Task: estimate the r2SCAN result for SrBeZr2N4 (space group Cmcm).
Answer: density of states effective mass for electrons 0.42 m_0, N_c at 300 K 7e+18 per cm³, energy distance from the lowest conduction band to the next 0.57 eV, m_h 0.95 m_0, m_dh* 1.4 m_0 and effective density of states for holes at T = 300 K 4.3e+19 per cm³

Task: estimate the r2SCAN result for RbNaRuO₃ (space group No. 15).
Answer: density of states effective mass for electrons 8.1 m_0, N_c at 300 K 5.8e+20 per cm³, energy distance from the lowest conduction band to the next 0.02 eV, m_h 3.7 m_0, m_dh* 4.1 m_0 and effective density of states for holes at T = 300 K 2.1e+20 per cm³